Calculated properties

When KBiPdCl6 (P312) is calculated with r²SCAN+rVV10, the distance to the next valence band of its spin is 0.00 eV. When Nb on Cu's site in sulvanite Cu3NbTe4 (P-43m) is calculated with DFT-HSE06, the transition level above valence band (+1/0) is 0.50 eV, the transition level below conduction band (+1/0) is 1.02 eV, the transition level above valence band (0/-1) is 1.18 eV and the transition level below conduction band (0/-1) is 0.35 eV. When ScMo5 (C2/m) is calculated with DFT-r2SCAN, the lattice constant a is 10.16 Å, the lattice constant b is 3.178 Å, the lattice constant c is 6.365 Å, the density is 8.943 g/cm³, the mean distance to the nearest neighbour is 2.709 Å and the β of the conventional cell is 108.5 °. We ran DFT-r2SCAN on Mn3Ni (P4/mmm) and found that its plasma frequency is 5.12 eV, its rms Fermi velocity is 4.43 ×10⁵ m/s, its resistivity times mean free path is 9.25 ×10⁻¹⁶ Ω m², its lowest plasma frequency is 4.77 eV, its highest plasma frequency is 5.76 eV and its resistivity times mean free path along best axis is 7.88 ×10⁻¹⁶ Ω m². We ran EAM (force field) on Ta5Mo2 (R-3m) and found that its lowest optical phonon at the zone centre (negative if imaginary) is 97.93 cm⁻¹. We ran DFT-HSE06 on H at an interstitial site in TiSi2-type RuAl2 and found that its transition level above valence band (+1/0) is 0.58 eV and its transition level below conduction band (+1/0) is 0.01 eV. When ErPdP (Pnma) is calculated with DFT-r2SCAN, the nearest neighbours (Pd–P) is 2.52 Å and the nearest neighbours (Er–P) is 2.81 Å. When Ca4MgSe5 (R-3m) is calculated with r²SCAN+rVV10, the nearest neighbours (Mg–Se) is 2.80 Å and the nearest neighbours (Ca–Se) is 2.93 Å. When Sc3Au2Ga3 (Cmcm) is calculated with DFT-r2SCAN, the interband ε2 (3 eV) is 12 and the interband ε2 (5 eV) is 11. When Ti3Co2Ir (P-3m1) is calculated with DFT-r2SCAN, the states at Fermi level with spin-orbit coupling is 0.59 per eV per atom and the cohesive energy with spin-orbit coupling is 5.56 eV/atom. When Pd5Pt6Ga (Immm) is calculated with DFT-r2SCAN, the permittivity at 633 nm (ε1) is -19 and the permittivity at 633 nm (ε2) is 22. We ran DFT-r2SCAN on ScNiZn2 (Cmcm) and found that its field gradient Vzz (Sc) is 2.71 ×10²¹ V/m², its field gradient's asymmetry (Sc) is 0.60, its quadrupole coupling size (Sc) is 14.4 MHz, its highest NQR line (Sc) is 2.97 MHz, its field gradient Vzz (Ni) is 5.31 ×10²¹ V/m² and its field gradient's asymmetry (Ni) is 0.15. We ran DFT-r2SCAN on VPd4Pt3 (Immm) and found that its states at the Fermi level is 1.00 per eV per atom. We ran DFT-HSE06 on an O vacancy defect in 1:2 ordered perovskite Ba3MgNb2O9 (6i position, fractional coordinates 0.17, 0.83, 0.67) (remark: further charges may be stable) and found that its transition level above valence band (+2/+1) is 3.55 eV, its transition level below conduction band (+2/+1) is 0.73 eV, its transition level above valence band (+1/0) is 3.96 eV and its transition level below conduction band (+1/0) is 0.32 eV. When O incorporated on the F sublattice in SrAlF5 (P2_1/c) (4e Wyckoff site, (x, y, z) = (0.37, 0.01, 0.78)) is calculated with r²SCAN with HSE06 band edges, the emission width at 300 K (electron capture at charge 0) is 0.94 eV. We ran DFT-r2SCAN on NaLuS2 (R-3m) and found that its mean phonon frequency (Na) is 157 cm-1, its mean phonon frequency (Lu) is 105 cm-1 and its mean phonon frequency (S) is 235 cm-1.